Calculated properties

Compound; Symmetry; Case; Theory; Result
paramontroseite VO2; Pnma, #62; -; a test of r2SCAN+U's magnetic order (no splitting calculated); mean altermagnetic splitting in HSE06 0.000 eV
A15 Nb3Ir; -; Si-on-Ir substitution (Si_Ir), 1/8 substitution; SevenNet-0 (machine-learned potential); substitution energy 0.3 eV